Simulation summary

Within DFT-r2SCAN, La6Si7Br3 (space group Pmmn) is found to have an electrons per atom (filled shells, La 5d) of 2.1, a band centre from the Fermi level (filled shells, La 5d) of -2.76 eV, an electrons per atom (filled shells, La 4f) of 0.2, a band centre from the Fermi level (filled shells, La 4f) of -2.12 eV, an electrons per atom (filled shells, Si 3p) of 2.8 and a band centre from the Fermi level (filled shells, Si 3p) of -3.01 eV. Ca2CrRuO6 (space group P21/c) was studied in r²SCAN+U, where its electrons per atom (filled shells, Cr 3d) equals 4.1, its band centre from the valence band top (filled shells, Cr 3d) equals -2.62 eV, its electrons per atom (filled shells, Ru 4d) equals 5.6, its band centre from the valence band top (filled shells, Ru 4d) equals -4.48 eV, its electrons per atom (filled shells, O 2p) equals 5.1 and its band centre from the valence band top (filled shells, O 2p) equals -3.28 eV. MnSbSe2I (space group C2/m) was studied in r²SCAN+rVV10, where its electrons per atom (filled shells, Mn 3d) equals 5.3, its band centre from the valence band top (filled shells, Mn 3d) equals -2.97 eV, its electrons per atom (filled shells, Sb 5s) equals 1.9, its band centre from the valence band top (filled shells, Sb 5s) equals -8.59 eV, its electrons per atom (filled shells, Sb 5p) equals 2.5 and its electrons per atom (filled shells, Se 4p) equals 4.6. Within DFT-r2SCAN, YMg2Au2 (space group P21/m) is found to have an electrons per atom (filled shells, Y 4d) of 2.4, a band centre from the Fermi level (filled shells, Y 4d) of -2.34 eV, an electrons per atom (filled shells, Au 5d) of 9.7 and a band centre from the Fermi level (filled shells, Au 5d) of -5.05 eV. Y3PtSe2 (space group Fddd) was studied in DFT-r2SCAN, where its electrons per atom (filled shells, Y 4d) equals 2.0, its band centre from the Fermi level (filled shells, Y 4d) equals -3.13 eV, its electrons per atom (filled shells, Pt 5d) equals 9.0, its band centre from the Fermi level (filled shells, Pt 5d) equals -3.77 eV, its electrons per atom (filled shells, Se 4p) equals 4.7 and its band centre from the Fermi level (filled shells, Se 4p) equals -4.43 eV. Li4SbS4 (space group Cmcm) was studied in DFT-r2SCAN, where its electrons per atom (filled shells, Sb 5s) equals 1.6, its band centre from the valence band top (filled shells, Sb 5s) equals -9.70 eV, its electrons per atom (filled shells, Sb 5p) equals 2.4, its electrons per atom (filled shells, S 3p) equals 5.0 and its band centre from the valence band top (filled shells, S 3p) equals -2.58 eV. Within r²SCAN+rVV10, La2LuSe3 (space group P-3m1) is found to have an electrons per atom (filled shells, La 5d) of 2.2, an electrons per atom (filled shells, La 4f) of 0.2, a band centre from the Fermi level (filled shells, La 4f) of -2.18 eV, an electrons per atom (filled shells, Lu 5d) of 2.1, an electrons per atom (filled shells, Lu 4f) of 14 and a band centre from the Fermi level (filled shells, Lu 4f) of -6.43 eV. HfZr4Cu (space group P4/mmm) was studied in DFT-r2SCAN, where its electrons per atom (filled shells, Hf 5d) equals 3.0, its band centre from the Fermi level (filled shells, Hf 5d) equals -1.50 eV, its electrons per atom (filled shells, Zr 4d) equals 3.1, its band centre from the Fermi level (filled shells, Zr 4d) equals -1.55 eV, its electrons per atom (filled shells, Cu 3d) equals 9.6 and its band centre from the Fermi level (filled shells, Cu 3d) equals -3.53 eV. Within DFT-r2SCAN, CdAl2SeS3 (space group P1) is found to have an electrons per atom (filled shells, Cd 4d) of 10, a band centre from the valence band top (filled shells, Cd 4d) of -7.45 eV, an electrons per atom (filled shells, Al 3p) of 1.6, an electrons per atom (filled shells, Se 4p) of 4.8, a band centre from the valence band top (filled shells, Se 4p) of -1.56 eV and an electrons per atom (filled shells, S 3p) of 4.9. Within DFT-r2SCAN, Lu2Co3Ga9 (space group Cmcm) is found to have an electrons per atom (filled shells, Lu 5d) of 2.5, a band centre from the Fermi level (filled shells, Lu 5d) of -2.98 eV, an electrons per atom (filled shells, Lu 4f) of 14, a band centre from the Fermi level (filled shells, Lu 4f) of -4.93 eV, an electrons per atom (filled shells, Co 3d) of 8.0 and a band centre from the Fermi level (filled shells, Co 3d) of -1.50 eV. Within r²SCAN+U, Na5Co2O5 (space group C2/c) is found to have an electrons per atom (filled shells, Co 3d) of 7.0, a band centre from the valence band top (filled shells, Co 3d) of -3.58 eV, an electrons per atom (filled shells, O 2p) of 5.2 and a band centre from the valence band top (filled shells, O 2p) of -2.30 eV. Within DFT-r2SCAN, EuCu2Sn2 (space group C2/m) is found to have an electrons per atom (filled shells, Sn 5s) of 1.4, a band centre from the Fermi level (filled shells, Sn 5s) of -7.45 eV, an electrons per atom (filled shells, Sn 5p) of 3.0 and a band centre from the Fermi level (filled shells, Sn 5p) of -2.72 eV. Co4InGe6 (space group I-42m) was studied in DFT-r2SCAN, where its electrons per atom (filled shells, Ge 4s) equals 1.5, its band centre from the Fermi level (filled shells, Ge 4s) equals -9.12 eV, its electrons per atom (filled shells, Ge 4p) equals 2.7 and its band centre from the Fermi level (filled shells, Ge 4p) equals -4.29 eV. LaRu (space group P63/mmc) was studied in DFT-r2SCAN, where its electrons per atom (filled shells, La 5d) equals 2.1, its band centre from the Fermi level (filled shells, La 5d) equals -1.84 eV, its electrons per atom (filled shells, La 4f) equals 0.2, its band centre from the Fermi level (filled shells, La 4f) equals -1.45 eV, its electrons per atom (filled shells, Ru 4d) equals 7.3 and its band centre from the Fermi level (filled shells, Ru 4d) equals -2.10 eV. Within r²SCAN+rVV10, Rb3PrAc2Se6 (space group C2/m) is found to have an electrons per atom (filled shells, Se 4p) of 4.8 and a band centre from the valence band top (filled shells, Se 4p) of -1.00 eV. Ca3Cu4Ge4 (space group Immm) was studied in DFT-r2SCAN, where its electrons per atom (filled shells, Cu 3d) equals 9.7, its band centre from the Fermi level (filled shells, Cu 3d) equals -2.98 eV, its electrons per atom (filled shells, Ge 4s) equals 1.6, its band centre from the Fermi level (filled shells, Ge 4s) equals -8.40 eV, its electrons per atom (filled shells, Ge 4p) equals 3.6 and its band centre from the Fermi level (filled shells, Ge 4p) equals -2.36 eV. Within DFT-r2SCAN, PrCd2 (space group P6/mmm) is found to have an electrons per atom (filled shells, Pr 5d) of 2.8, a band centre from the Fermi level (filled shells, Pr 5d) of -1.63 eV, an electrons per atom (filled shells, Cd 4d) of 9.9 and a band centre from the Fermi level (filled shells, Cd 4d) of -9.02 eV. Within r²SCAN+U, RbBaPuBr6 (space group P-31c) is found to have an electrons per atom (filled shells, Rb 4p) of 6.0, a band centre from the valence band top (filled shells, Rb 4p) of -9.99 eV, an electrons per atom (filled shells, Ba 5p) of 6.0, a band centre from the valence band top (filled shells, Ba 5p) of -12.06 eV, an electrons per atom (filled shells, Pu 6d) of 1.9 and an electrons per atom (filled shells, Pu 5f) of 5.2. TaFe2 (space group P63/mmc) was studied in DFT-r2SCAN, where its electrons per atom (filled shells, Ta 5d) equals 4.1, its band centre from the Fermi level (filled shells, Ta 5d) equals -2.54 eV, its electrons per atom (filled shells, Fe 3d) equals 6.7 and its band centre from the Fermi level (filled shells, Fe 3d) equals -2.74 eV. C6H5Cl3Se (space group P-1) was studied in r²SCAN+rVV10, where its electrons per atom (filled shells, C 2p) equals 3.1, its electrons per atom (filled shells, H 1s) equals 0.7, its band centre from the valence band top (filled shells, H 1s) equals -5.17 eV, its electrons per atom (filled shells, Se 4p) equals 3.1, its electrons per atom (filled shells, Cl 3p) equals 5.3 and its band centre from the valence band top (filled shells, Cl 3p) equals -2.04 eV. Tl2YbP4O12 (space group I-4) was studied in DFT-r2SCAN, where its electrons per atom (filled shells, Tl 6s) equals 1.8, its band centre from the valence band top (filled shells, Tl 6s) equals -6.80 eV, its electrons per atom (filled shells, Tl 6p) equals 0.5, its band centre from the valence band top (filled shells, Tl 6p) equals -7.86 eV, its electrons per atom (filled shells, Yb 5d) equals 0.8 and its band centre from the valence band top (filled shells, Yb 5d) equals -8.60 eV. Ba2Pd3As (space group Pmm2) was studied in DFT-r2SCAN, where its electrons per atom (filled shells, As 4p) equals 4.1 and its band centre from the Fermi level (filled shells, As 4p) equals -2.66 eV. AgBiO(AsO4) (space group C2/c) was studied in DFT-r2SCAN, where its electrons per atom (filled shells, Ag 4d) equals 9.9, its band centre from the Fermi level (filled shells, Ag 4d) equals -1.59 eV, its electrons per atom (filled shells, Bi 6s) equals 1.5, its band centre from the Fermi level (filled shells, Bi 6s) equals -8.74 eV, its electrons per atom (filled shells, Bi 6p) equals 1.2 and its band centre from the Fermi level (filled shells, Bi 6p) equals -5.23 eV. Within DFT-r2SCAN, Sc6AgC4 (space group Cmcm) is found to have an electrons per atom (filled shells, Sc 3d) of 1.7, an electrons per atom (filled shells, Ag 4d) of 9.8, a band centre from the Fermi level (filled shells, Ag 4d) of -5.58 eV, an electrons per atom (filled shells, C 2p) of 3.5 and a band centre from the Fermi level (filled shells, C 2p) of -1.60 eV.